Calculated properties

compound, symmetry, case, functional, remark, result
CuPr2S5Tm, Cmc21, -, r²SCAN, -, conduction-band effective mass 1.50 mₑ
Ca4AsPO, I4mm, -, r2SCAN with spin–orbit coupling, -, electrical conductivity per relaxation time σ/τ of the undoped material at 900 K 0.00030 ×10¹⁸ per Ω m s
Ba5Se4S, Immm, "Ba vacancy, site 2a at 0 0 0, in the growth that favours it most", r2SCAN+rVV10 with HSE06 band edges, further charges may be stable, energy of formation for net charge +4 with the electron chemical potential at the VBM 1.49 eV; energy of formation for net charge +3 with the electron chemical potential at the VBM 1.62 eV; energy of formation for net charge +2 with the electron chemical potential at the VBM 1.64 eV; energy of formation for net charge +1 with the electron chemical potential at the VBM 2.41 eV; energy of formation for net charge 0 with the electron chemical potential at the VBM 3.07 eV; energy of formation for net charge -1 with the electron chemical potential at the VBM 3.27 eV
CrS14Si2Y6, P1, temperature: 600 K, r²SCAN, -, "phonon thermal conductivity in the a direction inside one 100 nm grain 0.90 W/(m·K); intragranular κ_lat along the b axis (grain size 100 nm) 0.87 W/(m·K); single-grain lattice thermal conductivity κ_l (c axis, 100 nm grain) 0.84 W/(m·K)"
Zn4B2O7, C2, -, HSE06, -, theoretical E_gap 3.8 eV
Cs2AgRhF6, Fm-3m, -, PBEsol, -, formation energy per atom -2.0 eV per atom
Ca2Ge3Ir4Sn, P-4m2, -, r²SCAN, -, bulk modulus K 142 GPa
CdZnSb2, P212121, -, HSE06, -, theoretical smallest direct gap 0.72 eV; theoretical band-gap energy (incl. SOC) 0.46 eV
2H-molybdenum disulfide, -, interstitial Mo, HSE06, -, transition level ε(+3/+2) measured from the VBM 0.22 eV; transition level ε(+3/+2) measured down from the CBM 1.24 eV; transition level ε(+2/+1) measured from the VBM 0.82 eV; transition level ε(+2/+1) measured down from the CBM 0.63 eV
Ag5BaS4, P-1, -, HSE06, -, theoretical band gap in one spin channel 2.56 eV
Ca2CoGa4Ge2, I4/mmm, -, r²SCAN, "metallic, and in good metals electrons carry most of the heat", bulk-to-shear modulus ratio 1.74; longitudinal speed of sound 4.77 km/s; transverse acoustic velocity 2.73 km/s; mean sound speed 3.03 km/s; Θ_D 338 K; amorphous limit of the lattice thermal conductivity 0.80 W/(m·K)
La2OY2, P4/mmm, -, r2SCAN+rVV10, "metallic, and in good metals electrons carry most of the heat", electronic thermal conductivity at 300 K from the Wiedemann–Franz law (PBEsol) 9.7 W/(m·K); bulk-to-shear modulus ratio 1.46; longitudinal speed of sound 4.27 km/s; transverse acoustic velocity 2.55 km/s; mean sound speed 2.82 km/s; Θ_D 282 K; amorphous limit of the lattice thermal conductivity 0.59 W/(m·K)
AgGeInTe4, I-4, temperature: 600 K, r2SCAN+rVV10, -, "κ_ph ∥ a 1.1 W/(m·K); lattice thermal conductivity along [010] 1.1 W/(m·K); κ_L,c 0.93 W/(m·K)"
CaO8TeZr2, Cmmm, "Cl-on-O substitution (next to 1 Ca, 1 Te and 1 Zr), 1 out of 16", SevenNet-0+D3(BJ) (machine-learned potential), -, substitution energy 1.9 eV
AlAs4Ga3, P3m1, -, GFN1-xTB (tight binding), -, cell volume per atom 23 A^3/atom
AsCdNTh, R-3m, +0.75% [11-20] uniaxial strain, r2SCAN+rVV10, -, theoretical E_gap 0.8 eV